compound & space group & theory & r2SCAN spin splitting at the conduction band minimum [meV] & CBM k-linear spin-splitting strength (r2SCAN+SOC) [eV Å] & Rashba character of the spin texture around the conduction band minimum in r²SCAN [%] & single-axis share of the spin texture at the conduction band minimum in r²SCAN [%] & overall uniaxial spin fraction at the conduction band minimum in r²SCAN [%] & r2SCAN VBM valley splitting [meV] \\
\hline
Bi2SeS2 & R3m & r2SCAN with spin-orbit coupling & 60 & 1.49 & 100 & 50 & 50 & 0.000 \\